Calculated properties

| Crystal | Space group | System | Method | Remark | Result |
|---|---|---|---|---|---|
| Ti<sub>2</sub>RuSi<sub>2</sub> | Immm | -0.8% biaxial strain in the (001) plane | r2SCAN meta-GGA | - | lowest optical phonon frequency at Γ (imaginary shown as negative) 151.5 cm^-1 |
| YCu<sub>6</sub>Al<sub>6</sub> | Immm | - | r2SCAN meta-GGA | - | real part of the relative permittivity at 633 nm -0.03; imaginary permittivity ε″ at 633 nm 20 |
| Tl<sub>2</sub>HgCl<sub>2</sub> | Cmcm | - | r²SCAN+rVV10 | - | electron mass parallel to the c-axis 0.13 m_0; m<sub>e</sub>* along b 0.71 m_0; effective electron mass in the a direction 0.78 m_0 |
| Ta<sub>3</sub>TeI<sub>4</sub>Br<sub>3</sub> | P3m1 | - | r²SCAN+rVV10 shifted to the HSE06 gap | - | calculated absorption onset energy minus bandgap 0.00 eV; photon energy at which the direct absorption coefficient reaches 10 μm⁻¹ 1.82 eV; 589 nm absorption coefficient due to k-conserving transitions 0.89 per μm; η<sub>max</sub> of an ideal 0.5 μm thick solar cell (direct transitions only) 31.3 % |
| ScCoB2 | Pnma | - | r2SCAN meta-GGA | - | formation energy from the elements -0.66 eV/atom |
| a-O<sub>0.6667</sub>Hf<sub>0.3333</sub> | - | magnesium replacing hafnium, mean over sites | HSE06 hybrid DFT | this method failed its lab check; a learned potential made the glass; the carrier often lies away from the defect | E(0/-1) - E<sub>VBM</sub> 2.37 eV; E<sub>CBM</sub> - E(0/-1) 3.25 eV; E(0/-2) - E<sub>VBM</sub> 1.84 eV; E<sub>CBM</sub> - E(0/-2) 3.77 eV |
| CaCd<sub>2</sub>O<sub>3</sub> | P-3m1 | - | r²SCAN shifted to the HSE06 gap | - | static refractive index n(0) 2.09; optical dielectric constant 4.37; real refractive index (589 nm) 2.18; Δn(λ → ∞) 0.021; birefringence at a wavelength of 589 nm 0.028; photon energy at which the direct absorption coefficient reaches 1 μm⁻¹ 3.17 eV |
| Ca<sub>2</sub>Mn<sub>2</sub>Zn<sub>15</sub> | R-3m | - | r2SCAN meta-GGA | - | total magnetic moment per atom 0.00 μB per atom |
| Zn<sub>2</sub>GaAl<sub>2</sub> | I4/mmm | - | isotropic Eliashberg theory in PBEsol | - | superconducting transition temperature from isotropic Eliashberg theory 2.2 K |
| Y<sub>8</sub>In<sub>2</sub>Ga | C2/m | - | r2SCAN meta-GGA | - | Weiss temperature θ<sub>W</sub> 69 K |
| W6InSn | Pm-3 | - | SevenNet-l3i5 (machine-learned potential) | - | Voigt–Reuss–Hill shear modulus 60.26 GPa; VRH Young's modulus 164.7 GPa; elastic stiffness c11 335.0 GPa; elastic stiffness c12 140.9 GPa; elastic stiffness c44 43.37 GPa; VRH Poisson's ratio 0.366 |
| SrZrRh<sub>2</sub> | P4/mmm | - | MS0 | - | mean density of states in a window of roughly ±0.2 eV centred on E<sub>F</sub> 0.391 states/eV per atom; Fermi-surface average of v<sub>F</sub> 5.410 10⁵ m/s |
| Rb<sub>4</sub>CdV<sub>5</sub>O<sub>15</sub>Cl | P4 | - | r2SCAN meta-GGA | signs depend on the cell's orientation | second harmonic generation (SHG) coefficient d<sub>31</sub> 4.68 pm/V; second harmonic generation (SHG) coefficient d<sub>33</sub> 0.77 pm/V |
| ZrTi<sub>2</sub>Ni<sub>2</sub>Pd<sub>2</sub>As<sub>4</sub> | Pm | - | r2SCAN meta-GGA | - | distance between the nearest nickel and arsenic atoms 2.32 Å; distance between the nearest palladium and arsenic atoms 2.47 Å; distance between the nearest titanium and arsenic atoms 2.57 Å; distance between the nearest zirconium and arsenic atoms 2.70 Å |
| La<sub>2</sub>UPuN<sub>6</sub> | P2<sub>1</sub>/c | - | r2SCAN meta-GGA | - | formation energy from the elements -1.49 eV/atom |
| Ge<sub>2</sub>SeS | Pmc2<sub>1</sub> | p-type transport | HSE06 + SOC | - | max. power factor/τ (Seebeck magnitude ≥ 100 μV/K, T = 300 K) 10 ×10¹⁰ W/(m K² s) |
| gallium(III) arsenide | - | zinc replacing gallium paired with zinc replacing gallium | HSE06 hybrid DFT | - | net spin moment at charge -1 1 Bohr magnetons; net spin moment at charge -2 0 Bohr magnetons |
| ZrPdAg | I4mm | - | TASK | - | mean density of states in a window of roughly ±0.2 eV centred on E<sub>F</sub> 0.377 states/eV per atom; Fermi-surface average of v<sub>F</sub> 5.511 10⁵ m/s |
| CdZnS2 | Pna21 | - | r2SCAN meta-GGA | - | frequency of the highest polar LO mode 331 cm^-1 |
| MgCd<sub>2</sub>ZnO<sub>4</sub> | Pm | - | rMS-RPBEl | - | hole conductivity effective mass (directional harmonic mean) 0.526 m_0 |
| Ti2WO6 | Pbcn | - | r²SCAN+U | - | density ρ 6.48 g/cc; ΔE vs. competing phases 17 meV per atom |
| SrAuZnGa<sub>2</sub> | I-4m2 | - | r2SCAN meta-GGA | metallic, and in good metals electrons carry most of the heat | B/G 2.66; longitudinal sound velocity 3.60 km/s; transverse elastic wave velocity v<sub>t</sub> 1.80 km/s; Debye velocity 2.02 km/s; θ<sub>Debye</sub> 219 K; glass limit of κ<sub>lat</sub> 0.53 W/mK |
| VNbMo6 | P4/mmm | - | DFT (PBEsol) | - | mean density of states in a window of roughly ±0.2 eV centred on E<sub>F</sub> 0.500 states/eV per atom |
| Ti<sub>8</sub>AlC<sub>4</sub> | I4/m | dilute Co impurity | r2SCAN meta-GGA | it replaces Al | solution energy at the solubility limit 1.18 eV; volume change -4.0 Å³ per solute atom; μ<sub>solute</sub> 1.9 Bohr magnetons |
| KGeSb | R3m | - | r²SCAN+rVV10 shifted to the HSE06 gap | - | static refractive index n(0) 3.21; optical dielectric constant 10.3; real refractive index (589 nm) 4.11; Δn(λ → ∞) 0.593; birefringence at a wavelength of 589 nm 1.492; photon energy at which the direct absorption coefficient reaches 1 μm⁻¹ 1.45 eV |
| La<sub>4</sub>Ga<sub>2</sub>P | C2/m | - | r2SCAN meta-GGA | - | average La Bader charge 1.22 e; average Ga Bader charge -1.50 e; average P Bader charge -1.87 e |
| Y<sub>2</sub>Al<sub>2</sub>Sn | P4/mbm | - | r2SCAN meta-GGA | - | volume-normalized absorption cross section of a small nanosphere in water (400–700 nm) 14 μm²/μm³; volume-normalized absorption cross section of a small nanosphere in water (700–1350 nm) 4.6 μm²/μm³ |
| ScPd | Pm-3m | - | r2SCAN meta-GGA | - | first moment of the normalized scandium partial phonon density of states 188 cm^-1; first moment of the normalized palladium partial phonon density of states 78 cm^-1 |
| RbPbMoO5 | C2/c | - | r2SCAN meta-GGA | - | distance between the nearest molybdenum and oxygen atoms 1.77 Å; distance between the nearest lead and oxygen atoms 2.11 Å; distance between the nearest rubidium and oxygen atoms 2.84 Å |
| Ca<sub>3</sub>PdZn<sub>8</sub> | R-3m | - | r2SCAN meta-GGA | - | unscreened Drude ħω_p 4.49 eV; minimum unscreened ħω_p over polarizations 4.06 eV; lowest plasmon frequency 11.59 eV; plasmonic quality factor −ε<sub>1</sub>/ε<sub>2</sub> at 633 nm 0.94; solar absorptance of an opaque sample 26 %; VLT (10 nm film) 28 % |
| Ag<sub>2</sub>HgSiS<sub>4</sub> | Pmn2<sub>1</sub> | silicon vacancy, in the growth that favours it most | r²SCAN with HSE06 band edges | further charges may be stable | charge-state +3 formation energy (E<sub>F</sub> at the VB maximum) 0.59 eV; charge-state +2 formation energy (E<sub>F</sub> at the VB maximum) 0.45 eV; charge-state +1 formation energy (E<sub>F</sub> at the VB maximum) 1.22 eV; charge-state 0 formation energy (E<sub>F</sub> at the VB maximum) 1.89 eV; charge-state -1 formation energy (E<sub>F</sub> at the VB maximum) 3.05 eV; charge-state -2 formation energy (E<sub>F</sub> at the VB maximum) 4.14 eV |
| NiNb<sub>2</sub>S<sub>4</sub>Se<sub>2</sub> | C2/m | - | rVV10 | - | formation energy from the elements -0.85 eV/atom |